- HfSTe [P3m1], 2D form, thickness of 4 layers: PBE+D3(BJ) cleavage energy 0.45 J/m2
- SbGaSe₂Te [C2/m], 2D form, thickness of 2 layers: vdW-DF-C09 cleavage energy 0.19 J/m2